DFT results

compound, symmetry, case, method, remark, bulk modulus [GPa]
Co-Ni-Pt compound Co2NiPt2, Amm2, -, PET-OMat-S (machine-learned potential), -, 180
Sc4 Se3 Si1, I4/mmm, -, DFT-r2SCAN, -, 85
Ni5PdSbTe2, I4mm, -, DFT-r2SCAN, -, 110
Zr-Rh-Al compound ZrRh4Al5, P4/mmm, -, DFT-r2SCAN, -, 180
Sc-Zr-Zn compound ScZr2Zn6, P6/mmm, -, DFT-PBEsol, -, 106
Cd3 In1 Sb1 Te3, R3m, -, r2SCAN+rVV10, -, 42
Ti2MoCu, P4/mmm, -, EAM (force field), doubtful: it relaxed to a cell whose proportions differ from the given one's by over 8%, 134
As1 N3 Th3, R-3, -, DFT-r2SCAN, -, 105
Hf-Zr-Pt-Pd compound HfZrPt2Pd4, P4/mmm, -, MACE-MPA-0 (machine-learned potential), -, 214
molybdenum platinum silicide MoPt3Si4, Pnma, -, DFT-PBEsol, -, 210
MgSnH6, R-3, -, DFT-HSE06, -, 18
magnesium cadmium oxide MgCd2O3, Cmc2_1, -, DFT-r2SCAN, -, 111
Nb2Co3Al, P63/mmc, -, DFT-PBEsol, -, 224
SrCa2O3, Immm, -, MACE-MPA-0+D3(BJ) (machine-learned potential), -, 88
potassium aluminum selenide KAlSe2, I-42d, -, DFT-PBEsol, -, 27
NaLiV2S4, P-3m1, on the lattice of NaLiTa2S4, DFT-HSE06, -, 57
barium niobium oxide Ba4Nb4O11, P4/mmm, -, DFT-r2SCAN, -, 162
strontium palladium arsenide Sr2Pd6As3, P-62m, -, DFT-r2SCAN, -, 100
La-Zn compound La2Zn, P4/mmm, -, DFT-r2SCAN, -, 36
Zr-Ta-Nb compound ZrTaNb4, C2/m, -, DFT-r2SCAN, -, 155
lithium hafnium phosphide Li2HfP2, P-3m1, -, r2SCAN+rVV10, -, 73
Nb2Pd3Se8, Pbam, -, DFT-r2SCAN, -, 25
Ba-Mg-Ag-Ga compound BaMg2AgGa, I4mm, -, PET-MAD-S 1.6 (machine-learned potential), -, 41
Cr-W-Ni compound CrW2Ni9, P-3m1, -, MACE-MPA-0 (machine-learned potential), -, 198
Rh-Ir compound Rh7Ir3, C2/m, -, DFT-r2SCAN, -, 312
barium nickel fluoride Ba2NiF6, I4/mmm, -, r2SCAN+U, -, 69
C5H8FNO2, P2_12_12_1, -, r2SCAN+rVV10, -, 24
C2H8Cl2MnN4O2, Iba2, -, r2SCAN+rVV10, -, 22
manganese cobalt niobium silicide MnCoNbSi2, I-4m2, -, DFT (LDA), not the ground state; doubtful, 223
Mg-Rh-Pt compound MgRhPt2, P4/mmm, -, DFT-r2SCAN, -, 204
BaCuBS3, C2/m, -, DFT-r2SCAN, -, 34
Pb2HgSnSe4, P2/m, -, MACE-MPA-0 (machine-learned potential), -, 46